First-principles data

Crystal  Space group  Method  Result
SnMn₅  Cmmm  r2SCAN  E_f -0.04 eV/atom
BaSrAuGeSi2  Fmmm  r2SCAN  ε1 at 633 nm 9.0; imaginary permittivity ε″ at 633 nm 15